Calculated properties

CdSnGeZnO$_4$ (Pm) was studied in r2SCAN, where its lowest optical phonon frequency at Γ (imaginary shown as negative) equals 55.52 1/cm, its ⟨ε$_∞$⟩ equals 7.577 and its isotropically averaged refractive index n(λ → ∞) equals 2.753.
Within HSE06, cadmium pyroantimonate (C2/m) is found to have a lowest optical phonon frequency at Γ (imaginary shown as negative) of 72.92 1/cm.
Within BEEF-vdW, AgHg$_2$GaTe$_4$ (I$\bar{4}$2m) (-2.4% biaxial strain in the (001) plane) is found to have a lowest optical phonon frequency at Γ (imaginary shown as negative) of 14.98 1/cm.
BaMg$_2$O$_3$ (Immm) was studied in r2SCAN, where its lowest optical phonon frequency at Γ (imaginary shown as negative) equals 110.4 1/cm, its ⟨ε$_∞$⟩ equals 3.541 and its isotropically averaged refractive index n(λ → ∞) equals 1.882.